When Zr5Pb3B (space group P63/mcm) is calculated with DFT (PBEsol), the unit cell volume is 371.5 Å³, the number of atoms in the cell is 18 and the volume per atom is 20.64 Å³.
When Sc3RuPt2 (space group P4/mmm) is calculated with r2SCAN+SOC, the unit cell volume is 102.5 Å³, the number of atoms in the cell is 6 and the volume per atom is 17.09 Å³.
When TaNb2AsP2 (space group Cm) is calculated with DFT (r2SCAN), the unit cell volume is 394.3 Å³, the number of formula units Z is 4 and the volume per atom is 16.43 Å³.
We ran DFT (r2SCAN) on Li2LaYS4 (space group I-4m2) and found that its unit cell volume (Z = 2) is 356.4 Å³ and its volume per atom is 22.28 Å³.
When CuBS2 (space group I-42d) is calculated with DFT (r2SCAN), the unit cell volume is 224.8 Å³ and the number of atoms in the cell is 16.
When antiperovskite Mg3NAs is calculated with rSCAN, the unit cell volume is 74.26 Å³, the number of atoms in the cell is 5 and the volume per atom is 14.85 Å³.
When Y3Rh2Ag (space group P4/mmm) is calculated with DFT (r2SCAN), the unit cell volume is 127.4 Å³ and the number of atoms in the cell is 6.
We ran PBE+U on Ca4MnFe8O17 (space group C2) and found that its unit cell volume (Z = 2) is 729.6 Å³.
When YMgNi (space group Cmcm) is calculated with DFT (r2SCAN), the unit cell volume is 254.8 Å³ and the number of atoms in the cell is 12.
We ran LAK on β-GaN and found that its unit cell volume (Z = 4) is 94.25 Å³ and its volume per atom is 11.78 Å³.
We ran PET-OMAD-S (machine-learned potential) on spinel-type HgAl2Se4 and found that its unit cell volume (56 atoms) is 1273 Å³.
When IrInS (space group Pmn21) is calculated with DFT (PBEsol), the unit cell volume (6 atoms) is 108.2 Å³ and the volume per atom is 18.03 Å³.